Compound, Functional, Remark, Calculated insulator band gap [eV]
4H-SiC–a-Sm0.6Al0.4O1.5 interface, dielectric-dependent PBE0, a learned potential made the glass; 4f levels left out, 6.022